Compound & Space group & Theory & Result & lab value \\
\hline
triclinic C$_{12}$H$_{9}$N$_{5}$PtS$_{2}$ & P$\bar{1}$, #2 & r2SCAN+rVV10 & energy above hull 247 meV/atom; cohesive energy 5.13 eV/atom; density 2.41 g/cm³; formation energy with spin-orbit coupling 0.042 eV/atom & - \\
orthorhombic YTeBr & Pmmn, #59 & r2SCAN+rVV10 & energy above hull 17 meV/atom; cohesive energy 4.64 eV/atom; density 4.74 g/cm³; formation energy with spin-orbit coupling -1.859 eV/atom & - \\
hexagonal sodium bismuthide & P6$_{3}$/mmc, #194 & r2SCAN+rVV10 & energy above hull 0.0 meV/atom; cohesive energy 1.98 eV/atom; density 3.81 g/cm³; formation energy with spin-orbit coupling -0.485 eV/atom & density = 3.7 g/cm³, formation enthalpy = -190.5 kJ/mol, or -0.4936 eV/atom \\
orthorhombic Ca$_{2}$ZnAsP & Cmc2$_{1}$, #36 & DFT (r2SCAN) & energy above hull 5 meV/atom; cohesive energy 3.53 eV/atom; density 3.67 g/cm³ & - \\